* AgMn$_2$InS$_4$ [I$\bar{4}$2m]: r²SCAN mean Bader basin volume (Ag) 22.1 Å³, mean Bader basin volume (Mn) 14.1 Å³, mean Bader basin volume (In) 18.6 Å³, mean Bader basin volume (S) 28.5 Å³
* IrPt$_2$ [I4/mmm]: r²SCAN mean Bader basin volume (Ir) 14.5 Å³, mean Bader basin volume (Pt) 15.2 Å³